First-principles data

According to PBE0, a neutral F vacancy in SrPdF6 in R-3 (32-atom cell) has a computed widest gap in the density of states around EF of 4.239 eV, a computed HOMO-LUMO gap of 4.239 eV, a total spin magnetic moment of the cell of 1 Bohr magnetons and a maximum local spin moment of 0.633 Bohr magnetons.

At the r²SCAN level, Nb₄GaC₂ in Cmcm, No. 63 shows a bulk modulus B0 of 224 GPa.